DFT results

r2SCAN+rVV10 run on YF₃(101) [Pnma] grown on InSe(0001) [R3m] finished: ideal work of separation = 0.31 J m-2, minimum atom–atom distance between film and substrate = 2.86 Å, interfacial dipole = 0.31 eV